At the a dielectric-dependent hybrid + spin-orbit coupling level, the KNbO3/Ba0.5Sr0.5TiO3 heterojunction (substrate: KNbO3(001)) (remark: this method failed a lab check: barrier for electrons) shows a conduction band offset (Ba0.5Sr0.5TiO3 relative to KNbO3) of 0.476 eV.